compound  space group  method  remark  result
AlMnLa2O6  I4/mmm, no. 139  DFT-r2SCAN  -  magnetic moment per formula unit 0.00 μB
Ga4IrCo3  Pmmm, no. 47  DFT-PBEsol  -  total magnetic moment per formula unit 0.39 Bohr magnetons
VTa2O6  P-31m, no. 162  HSE12s  other calculations of this phase find no net moment  M_tot 3.00 μB per formula unit
CoZrP  Pnma, no. 62  r2SCAN+rVV10  -  total spin moment 0.00 μB/formula unit
ScRuSn2  P42/mnm  DFT-r2SCAN  the magnetic order is undecided  magnetic moment 0.00 μB per formula unit
Al4CuCoNb  P4/mmm, no. 123  DFT-r2SCAN  -  magnetic moment 0.00 μB per formula unit
MoBi23As8Te24  P1, no. 1  r2SCAN+rVV10  -  magnetic moment per formula unit 3.00 μB
MnSrSi3O9  P-6c2, no. 188  DFT-r2SCAN  -  total spin moment 0.00 μB per formula unit